At the r2SCAN level, Sr2Ni2GeP in Aem2 shows a unit cell volume (Z = 4) of 518.4 Å³. According to PBEsol, Ba3BiO in R-3m has a cell volume (hexagonal axes) of 463.8 Å³ and a number of formula units Z of 3. At the PET-OMAD-S (machine-learned potential) level, CuZr in Cm shows a unit cell volume (Z = 8) of 269.9 Å³ and a volume per atom of 16.87 Å³. At the r2SCAN level, Ti3VIr6 in P21/m shows a cell volume of 290.6 Å³, a number of formula units Z of 2 and a volume per atom of 14.53 Å³. According to HSE06, the manganese boride MnB in I41/amd (remark: doubtful) has a unit cell volume (Z = 8) of 140.8 Å³ and a volume per atom of 8.802 Å³. According to SevenNet-0 (machine-learned potential), the Cr-Co-In compound CrCo2In in I4/mmm has a unit cell volume (Z = 2) of 106.7 Å³ and a volume per atom of 13.33 Å³. At the HSE06 level, BeAg2GeSe4 in I-42m shows a unit cell volume (16 atoms) of 370.3 Å³. According to r²SCAN+rVV10, Ir2SeSF2 in Pm has a conventional cell volume of 98.66 Å³, a number of atoms in the cell of 6 and a volume per atom of 16.44 Å³.